First-principles data

Compound & Space group & Theory & Result \\
\hline
Ba4GeP4 & P42/nmc & r²SCAN+rVV10 & electron density-of-states effective mass 0.91 mₑ; CB effective density of states at 300 K 2.2e+19 cm^-3; ΔE to next CB 0.40 eV; hole effective mass m$_{h}$* 0.97 mₑ; m$_{h}$* (DOS) 1.5 mₑ; VB effective density of states at 300 K 4.7e+19 cm^-3 \\
Tl3V2Cl7 & Cmmm & r²SCAN+U+rVV10 & electron density-of-states effective mass 1.1 mₑ; CB effective density of states at 300 K 3.1e+19 cm^-3; energy offset of the next same-spin conduction band 0.08 eV; hole effective mass m$_{h}$* 7.5 mₑ; m$_{h}$* (DOS) 9.3 mₑ; VB effective density of states at 300 K 7.1e+20 cm^-3 \\
AgScS2 & R-3m & DFT-r2SCAN & electron density-of-states effective mass 1.1 mₑ; CB effective density of states at 300 K 2.8e+19 cm^-3; ΔE to next CB 0.76 eV; hole effective mass m$_{h}$* 0.59 mₑ; m$_{h}$* (DOS) 0.93 mₑ; VB effective density of states at 300 K 2.2e+19 cm^-3 \\
Cs2KUSe4 & P2/m & r²SCAN+rVV10 & electron density-of-states effective mass 11 mₑ; CB effective density of states at 300 K 9.8e+20 cm^-3; energy offset of the next same-spin conduction band 0.00 eV; hole effective mass m$_{h}$* 1.3 mₑ; m$_{h}$* (DOS) 1.2 mₑ; VB effective density of states at 300 K 3.4e+19 cm^-3 \\